BaPdAl3 in #107 by r²SCAN → interband ε2 (0.5 eV) 25, interband ε2 (0.75 eV) 33, interband ε2 (1 eV) 54, interband ε2 (1.25 eV) 33, interband ε2 (1.5 eV) 26, interband ε2 (2 eV) 14
HfAg2Zn9 in #166 by r²SCAN → interband ε2 (0.5 eV) 61, interband ε2 (0.75 eV) 36, interband ε2 (1 eV) 31, interband ε2 (1.25 eV) 33, interband ε2 (1.5 eV) 34, interband ε2 (2 eV) 27
Sr2Ag5Zn2 in #123 by r²SCAN → interband ε2 (3 eV) 2.9, interband ε2 (5 eV) 3.9
Cu3Sb2 in #72 by r²SCAN → interband ε2 (3 eV) 14, interband ε2 (5 eV) 6.1
La2Pd4GaP3 in #115 by r²SCAN → interband ε2 (0.5 eV) 53, interband ε2 (0.75 eV) 33, interband ε2 (1 eV) 22, interband ε2 (1.25 eV) 15, interband ε2 (1.5 eV) 12, interband ε2 (2 eV) 11
V3CoNi2 in P4/mmm by r²SCAN → interband ε2 (3 eV) 23, interband ε2 (5 eV) 9.7
YPd7Ga2 in #139 by r²SCAN → interband ε2 (0.5 eV) 22, interband ε2 (0.75 eV) 44, interband ε2 (1 eV) 37, interband ε2 (1.25 eV) 24, interband ε2 (1.5 eV) 33, interband ε2 (2 eV) 26
Y2Ir9B6 in #191 by r²SCAN → interband ε2 (0.5 eV) 19, interband ε2 (0.75 eV) 13, interband ε2 (1 eV) 17, interband ε2 (1.25 eV) 24, interband ε2 (1.5 eV) 16, interband ε2 (2 eV) 12
HfNiIr in #194 by r²SCAN → interband ε2 (3 eV) 15, interband ε2 (5 eV) 13
Y4As2PSe in #10 by r²SCAN → interband ε2 (0.5 eV) 2.4, interband ε2 (0.75 eV) 0.53, interband ε2 (1 eV) 0.24, interband ε2 (1.25 eV) 0.17, interband ε2 (1.5 eV) 0.72, interband ε2 (2 eV) 4.8
Ta7Ir6 in #166 by r²SCAN → interband ε2 (3 eV) 22, interband ε2 (5 eV) 13
ScZrAu2 in Pm by r²SCAN → interband ε2 (0.5 eV) 43, interband ε2 (0.75 eV) 51, interband ε2 (1 eV) 38, interband ε2 (1.25 eV) 30, interband ε2 (1.5 eV) 25, interband ε2 (2 eV) 18
La2Cu2Zn in #15 by r²SCAN → interband ε2 (3 eV) 7.1, interband ε2 (5 eV) 6.1
TiTa2Se6 in #12 by r²SCAN+rVV10 → interband ε2 (3 eV) 3.4, interband ε2 (5 eV) 9.5
RuRhPt2 in #160 by r²SCAN → interband ε2 (0.5 eV) 164, interband ε2 (0.75 eV) 116, interband ε2 (1 eV) 97, interband ε2 (1.25 eV) 74, interband ε2 (1.5 eV) 42, interband ε2 (2 eV) 28
Y2PtAu in P21/m by r²SCAN → interband ε2 (3 eV) 8.4, interband ε2 (5 eV) 6.6
Ca3Pd3Sn in #63 by r²SCAN → interband ε2 (3 eV) 6.4, interband ε2 (5 eV) 4.6
Au12Ge in #204 by r²SCAN → interband ε2 (3 eV) 8.5, interband ε2 (5 eV) 5.6
YPt2Ge2 in #12 by r²SCAN → interband ε2 (3 eV) 12, interband ε2 (5 eV) 8.6
Mg2Ir5InB2 in #127 by r²SCAN → interband ε2 (0.5 eV) 37, interband ε2 (0.75 eV) 34, interband ε2 (1 eV) 20, interband ε2 (1.25 eV) 13, interband ε2 (1.5 eV) 13, interband ε2 (2 eV) 16
TaV5W4 in #123 by r²SCAN → interband ε2 (0.5 eV) 72, interband ε2 (0.75 eV) 30, interband ε2 (1 eV) 21, interband ε2 (1.25 eV) 21, interband ε2 (1.5 eV) 23, interband ε2 (2 eV) 22
Pd2Ag3Au in #65 by r²SCAN → interband ε2 (3 eV) 9.6, interband ε2 (5 eV) 4.4
TaNiSe3 in #40 by r²SCAN+rVV10 → interband ε2 (3 eV) 8.1, interband ε2 (5 eV) 5.7
Cu6AuZn12 in R-3 by r²SCAN → interband ε2 (3 eV) 10, interband ε2 (5 eV) 5.5